Simulation summary

TiNbN2 [P-6m2] by GGA-PBE → volume of the unit cell 41.24 Å³, number of formula units Z 1
PtSnNbTe6 [R3] by r²SCAN+rVV10 → volume of the unit cell (hexagonal axes) 788.9 Å³, number of formula units Z 3
CuBa2S3 [P-6] by GGA-PBEsol → volume of the unit cell (Z = 1) 200.3 Å³, volume per atom 33.38 Å³
MnBaCs2Br6 [P-3m1] by r²SCAN → volume of the unit cell (Z = 1) 417.8 Å³, volume per atom 41.78 Å³
KNaLi2Be4Sb2P2 [Cm] by GGA-PBEsol → volume of the unit cell 437.1 Å³, number of formula units Z 2
ordered Sn0.5Si0.25Ge0.25O2 [Immm] by rigid-ion Morse (force field) → volume of the unit cell (24 atoms) 248.7 Å³
TlRb2PO4 [Imm2] by GGA-PBEsol → volume of the unit cell (Z = 2) 298.9 Å³
Zr3Ca5Ge6SiTeO28 [P1] by r²SCAN → volume of the unit cell (44 atoms) 495.4 Å³
ordered Sc0.5Al0.5N [Pna2_1] by r²SCAN+rVV10 → volume of the unit cell (16 atoms) 192.8 Å³, volume per atom 12.05 Å³
LiAlC2N4 [C222] by rev-vdW-DF2 → volume of the unit cell 201.6 Å³, number of formula units Z 2, volume per atom 12.60 Å³
Pd3IrAs8 [R-3] by GGA-PBEsol → volume of the unit cell (hexagonal axes, Z = 3) 638.4 Å³
Au6NaCs8 [R-3] by r²SCAN → volume of the unit cell (hexagonal axes) 2017 Å³, number of atoms in the cell 45, volume per atom 44.83 Å³
CsRb2BiI6 [R3] by r²SCAN+rVV10 → volume of the unit cell (hexagonal axes, 30 atoms) 1565 Å³
ordered Ga0.25Al0.75As [Amm2] by GFN1-xTB (tight binding) → volume of the unit cell (16 atoms) 355.8 Å³
ScCuZn3 [P21/m] by r²SCAN → volume of the unit cell 154.5 Å³, number of atoms in the cell 10
Cs2AuI [Fm-3m] by r²SCAN → volume of the unit cell 716.6 Å³, number of atoms in the cell 16
TaScSn2O6 [Fm-3m] by PET-MAD-S 1.6 (machine-learned potential) → volume of the unit cell 532.3 Å³, number of atoms in the cell 40
InSc4AlN6 [P3m1] by r²SCAN → volume of the unit cell (12 atoms) 132.9 Å³
In2Th3C [P4_132] by r²SCAN → volume of the unit cell 596.6 Å³, number of formula units Z 4, volume per atom 24.86 Å³
Ni5CoGe3 [Amm2] by r²SCAN (remark: doubtful) → volume of the unit cell 209.5 Å³, number of atoms in the cell 18
kesterite SnZnAg2S4 by SevenNet-0 (machine-learned potential) → volume of the unit cell 379.5 Å³, number of formula units Z 2
Pt2PdIr [P4/mmm] by r²SCAN → volume of the unit cell (4 atoms) 59.72 Å³
SiGe3S8 [C2] by GGA-PBEsol → volume of the unit cell 542.7 Å³, number of atoms in the cell 24
ScB12 [Fm-3m] by PET-MAD-S 1.6 (machine-learned potential) → volume of the unit cell (52 atoms) 405.0 Å³